DFT results

[r2SCAN] La8Ni2Ir (C2/m, no. 12): net spin moment with SOC = 0.88 μB per formula unit
[r2SCAN+rVV10] Ti9Te16 (P2/m, no. 10): net spin moment with SOC = 1.44 μB per formula unit
[r2SCAN] BaSr2BiO6 (P2_1/c, no. 14): net spin moment with SOC = 1.00 μB per formula unit
[r2SCAN] Sc6PtSb2 (P-62m, no. 189): net spin moment with SOC = 4.24 μB per formula unit
[r2SCAN] K2BaPu3O12 (P-1, no. 2): net spin moment with SOC = 1.87 μB per formula unit
[r2SCAN] ScHf2Co (Cmcm, no. 63): net spin moment with SOC = 0.27 μB per formula unit
[r2SCAN] Fe3Au4 (I4/mmm): net spin moment with SOC = 9.15 μB per formula unit
[r2SCAN] HfNi7As2 (I4/mmm, no. 139): net spin moment with SOC = 0.72 μB per formula unit
[r2SCAN] NbPd12Au3 (P4/mmm, no. 123): net spin moment with SOC = 0.77 μB per formula unit
[r2SCAN] La2YIr (Pnma, no. 62): net spin moment with SOC = 0.40 μB per formula unit
[r2SCAN] La5Sn3Se (P63/mcm): net spin moment with SOC = 0.99 μB per formula unit
[r2SCAN] Ni3Pt2Ga2 (C2/m, no. 12): net spin moment with SOC = 1.10 μB per formula unit
[r2SCAN] Cs2Mg3AcF12 (R-3m, no. 166): net spin moment with SOC = 1.00 μB per formula unit
[r2SCAN] Fr4Rb3F8 (C2/m, no. 12): net spin moment with SOC = 0.33 μB per formula unit
[r2SCAN] Sc5Sn (Cmmm, no. 65): net spin moment with SOC = 2.79 μB per formula unit
[r2SCAN] Sc6ZnSb2 (P-62m, no. 189): net spin moment with SOC = 6.09 μB per formula unit
[r2SCAN] HfZr3Cu2 (P4/mmm): net spin moment with SOC = 1.00 μB per formula unit
[r2SCAN] Zr2V3W (R-3m, no. 166): net spin moment with SOC = 0.30 μB per formula unit
[r2SCAN] Am6Mg7H26 (C2/m, no. 12): net spin moment with SOC = 41.14 μB per formula unit
[r2SCAN+rVV10] TlSn5Br12 (C2/m, no. 12): net spin moment with SOC = 0.99 μB per formula unit
[r2SCAN] Sr21In8Pb7 (Fm-3m): net spin moment with SOC = 0.00 μB per formula unit
[r2SCAN] La5Pb3I (P6_3/mcm, no. 193): net spin moment with SOC = 2.08 μB per formula unit
[r2SCAN+rVV10] K4Tl3Br8 (C2/m): net spin moment with SOC = 0.25 μB per formula unit
[r2SCAN] Na3Pu4O12 (P-1, no. 2): net spin moment with SOC = 4.71 μB per formula unit
[r2SCAN+U] La2Mn3Sb3O14 (C2/m, no. 12): net spin moment with SOC = 4.00 μB per formula unit
[r2SCAN] Ti6PtSn (Pm-3, no. 200): net spin moment with SOC = 0.48 μB per formula unit
[r2SCAN+rVV10] Y2Bi (I4/mmm, no. 139): net spin moment with SOC = 1.29 μB per formula unit
[r2SCAN+U] Cs3U2Ge2O11 (P2_1/c, no. 14): net spin moment with SOC = 0.94 μB per formula unit